Calculated properties

Compound  Symmetry  Case  Functional  Remark  Result
ordered HgS₀.₅Se₀.₅  I4̄2d  -  PET-OMat-S (machine-learned potential)  -  bulk modulus B0 44 GPa
indium oxide In₃O₅  Cmcm  -  DFT (r2SCAN)  -  net magnetization 0.00 μB/atom
Zr3Ag4  I4/mmm  -  DFT (r2SCAN)  -  average volume of zirconium atoms by Bader partitioning 17.3 Å3; average volume of silver atoms by Bader partitioning 20.9 Å3
intermetallic AgAu  Pmma  3/3 superlattice  DFT (r2SCAN)  -  average distance from Au to its 12 nearest neighbors 2.917 Å
SrPb(CN₂)Cl₂  Cm  -  hybrid DFT (HSE06)  -  calculated min. direct gap 4.02 eV; calculated fundamental gap including spin–orbit effects 3.48 eV; calculated direct band gap with SOC 3.53 eV
sodium mercury selenide Na₂HgSe₂  I4/mmm  +1.6% (001) biaxial strain  GW (G0W0 from r2SCAN)  -  calculated Eg 2.86 eV
scandium zinc carbide Sc₃ZnC₂  P6₃/mmc  -  DFT (r2SCAN)  -  net magnetization 0.05 μB/atom
Pnma Co2Si(100) on P-1 Mg2V2O7(001)  -  -  r2SCAN+rVV10  this method failed a lab check: work of separation  interface separation energy 1.67 J m-2
Sc2NiPtC  P4/mmm  -  DFT (r2SCAN)  -  Fermi-level DOS projected onto Sc 3d orbitals (per eV per Sc atom) 0.51; Fermi-level DOS projected onto Ni 3d orbitals (per eV per Ni atom) 0.72; Fermi-level DOS projected onto Pt 5d orbitals (per eV per Pt atom) 0.19; Fermi-level DOS projected onto C 2p orbitals (per eV per C atom) 0.35
MgRuAl  I4mm  99Ru Mössbauer spectrum  DFT (r2SCAN)  -  δIS (Ru, rel. to Ru metal) -0.43 mm/s; Ru quadrupole coupling constant 0.43 mm/s; electric field gradient Vzz at Ru 5.54 ×10²¹ V/m²; (Vxx − Vyy)/Vzz at the Ru site 0.00
Pd3BiSb2  Cmcm  -  DFT (r2SCAN)  -  Fermi-level DOS projected onto Pd 4d orbitals (per eV per Pd atom) 0.24; Fermi-level DOS projected onto Bi 6s orbitals (per eV per Bi atom) 0.061; Fermi-level DOS projected onto Bi 6p orbitals (per eV per Bi atom) 0.50; Fermi-level DOS projected onto Sb 5s orbitals (per eV per Sb atom) 0.079; Fermi-level DOS projected onto Sb 5p orbitals (per eV per Sb atom) 0.47
zirconium nickel sulfide Zr₂NiS₄  Cm  uniaxially strained by -1.5% along [010]  BEEF-vdW  -  total energy per atom referenced to zero strain 2.013 meV/atom; uniaxial stress σ (positive in tension) -2.095 GPa